Task: estimate the r²SCAN result for K4AmO4 (C2/m).
Answer: electrons per atom (filled shells, O 2p) 5.0 and band centre from the valence band top (filled shells, O 2p) -2.72 eV

Task: estimate the r²SCAN result for Sc3B4 (Immm).
Answer: electrons per atom (filled shells, Sc 3d) 1.8, band centre from the Fermi level (filled shells, Sc 3d) -2.01 eV, electrons per atom (filled shells, B 2p) 2.6 and band centre from the Fermi level (filled shells, B 2p) -3.23 eV

Task: estimate the r2SCAN+rVV10 result for C16H17NO2 (P-1).
Answer: electrons per atom (filled shells, N 2p) 3.3 and band centre from the valence band top (filled shells, N 2p) -6.24 eV

Q: What does r²SCAN give for AsGaO6Zn2 (C2/c)?
A: The electrons per atom (filled shells, As 4s) is 0.7, the band centre from the valence band top (filled shells, As 4s) is -9.44 eV, the electrons per atom (filled shells, As 4p) is 1.2, the band centre from the valence band top (filled shells, As 4p) is -5.40 eV, the electrons per atom (filled shells, O 2p) is 5.1 and the band centre from the valence band top (filled shells, O 2p) is -2.72 eV.

Q: What does r²SCAN give for ScMgZr2 intermetallic (P4mm)?
A: The electrons per atom (filled shells, Sc 3d) is 1.9, the band centre from the Fermi level (filled shells, Sc 3d) is -0.87 eV, the electrons per atom (filled shells, Zr 4d) is 3.2 and the band centre from the Fermi level (filled shells, Zr 4d) is -1.28 eV.

Task: estimate the r²SCAN result for MgZn intermetallic (Cmcm).
Answer: electrons per atom (filled shells, Zn 3d) 10 and band centre from the Fermi level (filled shells, Zn 3d) -7.69 eV

Task: estimate the r2SCAN+rVV10 result for Na2CeSnBr8 (P2/m).
Answer: electrons per atom (filled shells, Br 4p) 5.4 and band centre from the Fermi level (filled shells, Br 4p) -2.44 eV

Q: What does r2SCAN+rVV10 give for AsIn2LiSe2 (I-4m2)?
A: The electrons per atom (filled shells, In 5s) is 1.0, the band centre from the valence band top (filled shells, In 5s) is -5.60 eV, the electrons per atom (filled shells, In 5p) is 1.6, the electrons per atom (filled shells, As 4s) is 1.5, the band centre from the valence band top (filled shells, As 4s) is -10.23 eV and the electrons per atom (filled shells, As 4p) is 3.8.

Q: What does r2SCAN+rVV10 give for AgTeSeBr (P21/c)?
A: The electrons per atom (filled shells, Ag 4d) is 9.9, the band centre from the valence band top (filled shells, Ag 4d) is -3.10 eV, the electrons per atom (filled shells, Te 5s) is 1.9, the band centre from the valence band top (filled shells, Te 5s) is -10.92 eV, the electrons per atom (filled shells, Te 5p) is 3.8 and the band centre from the valence band top (filled shells, Te 5p) is -2.99 eV.

Task: estimate the r2SCAN+rVV10 result for Rb2Cu2AuBr6 (C2/m).
Answer: electrons per atom (filled shells, Rb 4p) 6.0, band centre from the Fermi level (filled shells, Rb 4p) -10.86 eV, electrons per atom (filled shells, Cu 3d) 9.7, band centre from the Fermi level (filled shells, Cu 3d) -1.63 eV, electrons per atom (filled shells, Au 5d) 9.6 and band centre from the Fermi level (filled shells, Au 5d) -3.67 eV

Task: estimate the r²SCAN result for GeSi2Ta5 (I4/mcm).
Answer: electrons per atom (filled shells, Ta 5d) 4.2, band centre from the Fermi level (filled shells, Ta 5d) -2.97 eV, electrons per atom (filled shells, Ge 4s) 1.3, band centre from the Fermi level (filled shells, Ge 4s) -10.22 eV, electrons per atom (filled shells, Ge 4p) 3.0 and band centre from the Fermi level (filled shells, Ge 4p) -4.29 eV

Task: estimate the r²SCAN result for BaCuH3 (Cmc21).
Answer: electrons per atom (filled shells, Ba 5p) 6.0, band centre from the valence band top (filled shells, Ba 5p) -13.16 eV, electrons per atom (filled shells, Cu 3d) 9.8, band centre from the valence band top (filled shells, Cu 3d) -2.16 eV, electrons per atom (filled shells, H 1s) 1.5 and band centre from the valence band top (filled shells, H 1s) -3.55 eV

Q: What does r²SCAN give for iron sulfide (Fe3S8) (R-3)?
A: The electrons per atom (filled shells, Fe 3d) is 6.8, the band centre from the Fermi level (filled shells, Fe 3d) is -1.99 eV, the electrons per atom (filled shells, S 3p) is 4.3 and the band centre from the Fermi level (filled shells, S 3p) is -4.55 eV.

Task: estimate the r²SCAN result for WPd9Zn2 intermetallic (P4/mmm).
Answer: electrons per atom (filled shells, W 5d) 4.7, band centre from the Fermi level (filled shells, W 5d) -3.52 eV, electrons per atom (filled shells, Pd 4d) 9.3, band centre from the Fermi level (filled shells, Pd 4d) -2.90 eV, electrons per atom (filled shells, Zn 3d) 10 and band centre from the Fermi level (filled shells, Zn 3d) -6.87 eV

Q: What does r2SCAN+rVV10 give for GeSb2Se4 (R-3m)?
A: The electrons per atom (filled shells, Se 4p) is 4.4 and the band centre from the valence band top (filled shells, Se 4p) is -3.32 eV.

Q: What does r²SCAN give for LaPtGa2Al intermetallic (Imm2)?
A: The electrons per atom (filled shells, Ga 4s) is 1.1, the band centre from the Fermi level (filled shells, Ga 4s) is -6.49 eV, the electrons per atom (filled shells, Ga 4p) is 2.1, the band centre from the Fermi level (filled shells, Ga 4p) is -3.00 eV, the electrons per atom (filled shells, Al 3p) is 2.0 and the band centre from the Fermi level (filled shells, Al 3p) is -3.35 eV.